Simulation summary

Formula, Symmetry, Method, Result
WGa2N4, #9, r2SCAN meta-GGA, volume of the conventional unit cell 777.8 Å³; number of atoms in the cell 56
InVSc2C, #123, r2SCAN meta-GGA, volume of the conventional unit cell 85.30 Å³; number of formula units Z 1; volume per atom 17.06 Å³
Bi2Zn4PdHf12, #65, r2SCAN+rVV10, volume of the conventional unit cell (38 atoms) 800.3 Å³; volume per atom 21.06 Å³
Na2ClBr, P4/mmm, MACE-MPA-0 (machine-learned potential), volume of the conventional unit cell (4 atoms) 94.34 Å³